Simulation summary

Crystal & Symmetry & Theory & Result \\
\hline
monoclinic Ba₅CuC₂O₂ & C2/m & r2SCAN & unit cell volume (120 atoms) 3190 Å³ \\
monoclinic HgPdSe₂ & C2/m & optB86b-vdW & unit cell volume (8 atoms) 186.7 Å³; volume per atom 23.34 Å³ \\
orthorhombic MgCd₂Se₃ & Imm2 & r2SCAN+rVV10 & unit cell volume 330.7 Å³; number of formula units Z 2; volume per atom 27.56 Å³ \\
monoclinic ordered Sc₂Hf₀.₅Ti₀.₅Ir₃ & C2/m & PBEsol & unit cell volume 387.1 Å³; number of atoms in the cell 24 \\
trigonal CoCuSn₂ & P3̄m1 & r2SCAN & unit cell volume 70.40 Å³; number of formula units Z 1; volume per atom 17.60 Å³ \\
BiAlTeO6 & P312 & r2SCAN & unit cell volume (9 atoms) 112.0 Å³ \\
orthorhombic VSnS₄ & Imma & MACE-MPA-0 (machine-learned potential) & unit cell volume 518.6 Å³; number of formula units Z 4; volume per atom 21.61 Å³ \\
monoclinic Li₆V₂O₇ & C2/m & PBE+U & unit cell volume 272.4 Å³; number of atoms in the cell 30 \\
orthorhombic In₂BP₃ & Imm2 & PBEsol & unit cell volume 238.0 Å³; number of atoms in the cell 12 \\
Cu4Si2Se5S & Cm & r2SCAN & unit cell volume (24 atoms) 482.2 Å³ \\
tetragonal ZnO & P4₂/mnm & SevenNet-l3i5 (machine-learned potential) & unit cell volume (8 atoms) 104.0 Å³ \\
rhombohedral AgCNS & R3m & PBEsol & unit cell volume (hexagonal axes, 12 atoms) 260.2 Å³ \\
cubic Laves phase LaAl₂ & Fd3̄m & vdW-DF-cx & unit cell volume (Z = 8) 530.9 Å³ \\
orthorhombic Mn₅Cu & Cmmm & r2SCAN & unit cell volume 168.5 Å³; number of formula units Z 2 \\
Mg4Ga8TiSn3N16 & I-4m2 & r2SCANh & unit cell volume 787.2 Å³; number of atoms in the cell 64 \\
monoclinic K₂HSBr & P2₁/m & PBEsol & unit cell volume 274.8 Å³; number of formula units Z 2 \\